{"compound": "Ca2U2O7", "space_group": "P-1", "method": "r2SCAN+U", "net spin moment [Bohr magnetons per atom]": 0.2}